Computed values

## BaRhPdSn2 intermetallic [I-4m2], recoil-free γ-ray resonance absorption by tin-119
r²SCAN results
tin isomer shift referenced to SnO2 or CaSnO3: 1.90 mm/s
quadrupolar splitting for Sn: -1.01 mm/s
electric field gradient (EFG) Vzz at tin nuclei: 11.4 ×10²¹ V/m²
EFG asymmetry (Sn): 0.64

## Sr2Rh3Sn intermetallic [R-3m], recoil-free γ-ray resonance absorption by tin-119
r²SCAN results
tin isomer shift referenced to SnO2 or CaSnO3: 1.60 mm/s
quadrupolar splitting for Sn: 1.00 mm/s
electric field gradient (EFG) Vzz at tin nuclei: -12.1 ×10²¹ V/m²
EFG asymmetry (Sn): 0.00

## Sn2O(CN2) [Pccn], recoil-free γ-ray resonance absorption by tin-119
r²SCAN results
tin isomer shift referenced to SnO2 or CaSnO3: 3.00 mm/s
quadrupolar splitting for Sn: 2.10 mm/s
electric field gradient (EFG) Vzz at tin nuclei: -25.1 ×10²¹ V/m²
EFG asymmetry (Sn): 0.24

## BaSnS2 [Pnma], 119Sn Mössbauer spectrum
r2SCAN+rVV10 results
tin isomer shift referenced to SnO2 or CaSnO3: 3.09 mm/s
quadrupolar splitting for Sn: 1.37 mm/s
electric field gradient (EFG) Vzz at tin nuclei: -16.4 ×10²¹ V/m²
EFG asymmetry (Sn): 0.24

## calcium indium tin phosphide (Ca4InSnP2) [Amm2], recoil-free γ-ray resonance absorption by tin-119
r2SCAN+rVV10 results
tin isomer shift referenced to SnO2 or CaSnO3: 2.38 mm/s
quadrupolar splitting for Sn: -0.92 mm/s
electric field gradient (EFG) Vzz at tin nuclei: 11.0 ×10²¹ V/m²
EFG asymmetry (Sn): 0.30

## CaLaAgSn intermetallic [F-43m], recoil-free γ-ray resonance absorption by tin-119
r²SCAN results
tin isomer shift referenced to SnO2 or CaSnO3: 1.97 mm/s
quadrupolar splitting for Sn: 0.00 mm/s

## scandium tin telluride (Sc2SnTe4) [C2/m], recoil-free γ-ray resonance absorption by tin-119
r2SCAN+rVV10 results
tin isomer shift referenced to SnO2 or CaSnO3: 3.76 mm/s
quadrupolar splitting for Sn: -0.10 mm/s
electric field gradient (EFG) Vzz at tin nuclei: 1.14 ×10²¹ V/m²
EFG asymmetry (Sn): 0.26

## magnesium tin nitride (MgSnN) [C2/m], recoil-free γ-ray resonance absorption by tin-119
r2SCAN+rVV10 results
tin isomer shift referenced to SnO2 or CaSnO3: 2.62 mm/s
quadrupolar splitting for Sn: 1.81 mm/s
electric field gradient (EFG) Vzz at tin nuclei: -21.9 ×10²¹ V/m²
EFG asymmetry (Sn): 0.00

## cesium tin fluoride (CsSnF3) [Pnma], recoil-free γ-ray resonance absorption by tin-119
r²SCAN results
tin isomer shift referenced to SnO2 or CaSnO3: 3.05 mm/s
quadrupolar splitting for Sn: 2.28 mm/s
electric field gradient (EFG) Vzz at tin nuclei: -27.3 ×10²¹ V/m²
EFG asymmetry (Sn): 0.20

## barium tin phosphide (Ba3Sn2P4) [C2/c], recoil-free γ-ray resonance absorption by tin-119
r2SCAN+rVV10 results
tin isomer shift referenced to SnO2 or CaSnO3: 1.80 mm/s
quadrupolar splitting for Sn: -1.19 mm/s
electric field gradient (EFG) Vzz at tin nuclei: 12.6 ×10²¹ V/m²
EFG asymmetry (Sn): 0.94

## Sn2IF3 [Cmcm], recoil-free γ-ray resonance absorption by tin-119
r²SCAN results
tin isomer shift referenced to SnO2 or CaSnO3: 3.80 mm/s
quadrupolar splitting for Sn: 1.24 mm/s
electric field gradient (EFG) Vzz at tin nuclei: -14.8 ×10²¹ V/m²
EFG asymmetry (Sn): 0.25

## potassium tin selenide (K2Sn2Se5) [C2/c], recoil-free γ-ray resonance absorption by tin-119
r2SCAN+rVV10 results
tin isomer shift referenced to SnO2 or CaSnO3: 1.51 mm/s
quadrupolar splitting for Sn: 0.53 mm/s
electric field gradient (EFG) Vzz at tin nuclei: -5.63 ×10²¹ V/m²
EFG asymmetry (Sn): 0.91